First-principles data

According to PET-OMAD-S (machine-learned potential), ZrTiGe2 (P-6m2) has a unit cell volume of 73.57 Å³, a number of atoms in the cell of 4 and a volume per atom of 18.39 Å³.
At the PET-OMAD-S (machine-learned potential) level, Cd4SeS3 (Amm2, #38) shows a volume of the unit cell (16 atoms) of 408.8 Å³.
At the PET-MAD (a learned potential that was trained on r²SCAN), at its own relaxed structure and not DFT's level, fluorite-type LaH2 shows a unit cell volume of 182.6 Å³ and a number of formula units Z of 4.
At the r²SCAN+U level, Mn2(PO4)F (C2/c) shows a volume of the conventional unit cell (Z = 8) of 768.0 Å³ and a volume per atom of 12.00 Å³.